Calculated properties

[HSE06] MgHgSi2P4 (I-4, No. 82), magnesium vacancy defect (VMg) (remark: further charges may be stable): transition level above valence band (+4/+3) = 0.32 eV, transition level below conduction band (+4/+3) = 1.88 eV, transition level above valence band (+3/-1) = 0.48 eV, transition level below conduction band (+3/-1) = 1.72 eV, transition level above valence band (-1/-2) = 0.80 eV, transition level below conduction band (-1/-2) = 1.40 eV
[r²SCAN+rVV10] P4/mmm TiAl(001) on Pnnm FeAs2(101) (remark: this method failed a lab check: work of separation): work of separation = 4.28 J/m²